Computed values

Crystal, Space group, Functional, Remark, Magnetic moment [Bohr magnetons per atom]
orthorhombic perovskite DyNiO3, -, DFT-PBE, 4f moments left out, 0.20
Zr2PSe2, R-3m, r²SCAN+rVV10, -, 0.00
V3In, No. 194, DFT-PBE, -, 0.00
TiFe2Co4Al, No. 123, DFT-r2SCAN, -, 1.35
NbMo2O8, No. 8, r²SCAN+U, -, 0.00
Eu3Ge4, Immm, DFT-PBE, -, 1.08
cesium lanthanum double tungstate, No. 82, DFT-r2SCAN, -, 0.00
potassium germanium triiodide, No. 62, r²SCAN+rVV10, -, 0.00
Cs2RbHfF7, No. 127, DFT-r2SCAN, -, 0.00
WMoF6, No. 159, DFT-r2SCAN, -, 0.00
HfBiH, No. 129, rev-vdW-DF2, -, 0.00
Hf2GeTe2, No. 164, r²SCAN+rVV10, -, 0.00